DFT results

Q: What does r²SCAN give for Ni5Ge2 (P6_3cm)?
A: The Ni 3d projected DOS at the Fermi level (states/eV per Ni atom) is 0.65, the Ge 4s projected DOS at the Fermi level (states/eV per Ge atom) is 0.053 and the Ge 4p projected DOS at the Fermi level (states/eV per Ge atom) is 0.28.

Q: What does r²SCAN give for Ca2Pt4Ga3Si (P-4m2)?
A: The Ca 3d projected DOS at the Fermi level (states/eV per Ca atom) is 0.41, the Pt 5d projected DOS at the Fermi level (states/eV per Pt atom) is 0.25, the Ga 4s projected DOS at the Fermi level (states/eV per Ga atom) is 0.068, the Ga 4p projected DOS at the Fermi level (states/eV per Ga atom) is 0.45 and the Si 3p projected DOS at the Fermi level (states/eV per Si atom) is 0.57.